Computed values

Li₂CdBr₄ in Cmmm by r²SCAN+rVV10 → unit cell volume 336.0 Å³, number of formula units Z 2
MgTiCuIn in P4mm by HSEsol → volume of the conventional unit cell (Z = 1) 68.70 Å³, volume per atom 17.18 Å³
Mo2O5 in C2/c by r²SCAN+U → unit cell volume (56 atoms) 846.7 Å³, volume per atom 15.12 Å³
FePtPdCu in I4̄m2 by vdW-DF2 → unit cell volume 121.7 Å³, number of formula units Z 2
mixed-valence perovskite CsAuI₃ by PET-OMat-S (machine-learned potential) → volume of the conventional unit cell 903.5 Å³, number of formula units Z 4
Ti₆CuTe₂ in P6̄2m by hybrid DFT (HSE06) → unit cell volume 156.3 Å³, number of atoms in the cell 9
Rb₂LiMoF₆ in Fm3̄m by r²SCAN+D3(BJ) → unit-cell volume 567.5 Å³, number of formula units Z 4
LiIrSn₂O₆ in R3 by hybrid DFT (HSE06) → volume of the conventional unit cell (hexagonal axes, 30 atoms) 336.6 Å³
Ti₂Si₂SbTe in P4mm by DFT (r2SCAN) → cell volume V (Z = 1) 108.9 Å³
Ba₂Au₆InSi in R3̄m by DFT (r2SCAN) → conventional cell volume (hexagonal axes, 30 atoms) 750.0 Å³, volume per atom 25.00 Å³
Li₂TaVO₆ in R3 by optB88-vdW → unit cell volume (hexagonal axes, Z = 3) 305.8 Å³, volume per atom 10.19 Å³
InAl₃O₆ in Cm by SevenNet-0 (machine-learned potential) → conventional cell volume 217.5 Å³, number of atoms in the cell 20